| Crystal | Symmetry | Functional | Result |
|---|---|---|---|
| Li2AgTiF8 | Cmmm | HSE06 | sizes of the largest moments within atomic spheres (Ag) 0.59 μB; sizes of the largest moments within atomic spheres (F) 0.12 μB |
| MnPaO3 | R-3c | HSE06 | sizes of the largest moments within atomic spheres (Mn) 4.01 μB; sizes of the largest moments within atomic spheres (Pa) 0.75 μB |
| MnSn2TeO8 | Cmmm | HSE06 | sizes of the largest moments within atomic spheres (Mn) 4.12 μB |
| Ca3Fe2Hf2SiO12 | I4_1/acd | HSE06 | sizes of the largest moments within atomic spheres (Fe) 3.82 μB; sizes of the largest moments within atomic spheres (O) 0.15 μB |
| Rb2CoI5 | I4mm | HSE06 | sizes of the largest moments within atomic spheres (Co) 2.43 μB |
| V3Si2O8 | Pc | HSE06 | sizes of the largest moments within atomic spheres (V) 1.97 μB |
| Cs3Be2Cl8 | R-3m | HSE06 | sizes of the largest moments within atomic spheres (Cl) 0.14 μB |
| CrVW2O8 | Cmmm | HSE06 | sizes of the largest moments within atomic spheres (Cr) 2.50 μB; sizes of the largest moments within atomic spheres (V) 1.56 μB; sizes of the largest moments within atomic spheres (W) 0.47 μB |